Calculated properties

NbZrBa2O6 (space group Fm-3m, no. 225), at 6 GPa
functional: HSE06 hybrid DFT
calculated band gap: 0.00 eV